First-principles data

| Compound | Symmetry | System | Functional | Result |
|---|---|---|---|---|
| Ca2RhIr3 | No. 166 | - | r²SCAN | energy above hull (E_hull) 8 meV atom⁻¹; cohesive energy 5.68 eV atom⁻¹; density of states at the Fermi level 0.72 per eV per atom; γ_band 10.14 mJ/(mol K²); ρ_calc 11.86 g cm⁻³; spin-orbit-corrected formation energy per atom -0.519 eV atom⁻¹ |
| V3S2 | No. 139 | fixed Ta3S2 cell | PBEsol+DMFT | γ 16.385 mJ/(mol K²) |
| Ti3Mn2Si3 | No. 63 | - | r²SCAN | energy above hull (E_hull) 86 meV atom⁻¹; cohesive energy 4.93 eV atom⁻¹; density of states at the Fermi level 0.69 per eV per atom; γ_band 13.04 mJ/(mol K²); ρ_calc 4.87 g cm⁻³ |
| Ca2NiIn8 | No. 123 | - | r²SCAN | energy above hull (E_hull) 24 meV atom⁻¹; cohesive energy 2.90 eV atom⁻¹; density of states at the Fermi level 0.41 per eV per atom; γ_band 10.7 mJ/(mol K²); ρ_calc 6.73 g cm⁻³ |